Simulation summary

Task: estimate the a fit to the RPA's screening (on r2SCAN's bands) result for La3 O12 Sc4 Y1 (Pm).
Answer: inverse range of the screening 1.45 Å⁻¹

Q: What does a fit to the RPA's screening (on r2SCAN's bands) give for Ba5 Bi2 O2 (Ima2)?
A: The inverse range of the screening is 1.12 Å⁻¹.

Task: estimate the a fit to the RPA's screening (on r2SCAN's bands) result for Al4 Mg1 S8 Zn1 (F$\bar{4}$3m).
Answer: inverse range of the screening 1.29 Å⁻¹

Q: What does a fit to the RPA's screening (on r2SCAN's bands) give for CdSiSb2 (I-42d)?
A: The inverse range of the screening is 1.14 Å⁻¹.